Computed values

When Lu$_{3}$CuO$_{6}$ (P$\bar{1}$, no. 2) is calculated with HSE06 hybrid DFT, the unit-cell volume (10 atoms) is 122.8 Å³.
When Li$_{4}$Cd$_{3}$ZnP$_{4}$ (I$\bar{4}$2m, no. 121) is calculated with r2SCAN meta-GGA, the cell volume V is 430.8 Å³ and the number of atoms in the cell is 24.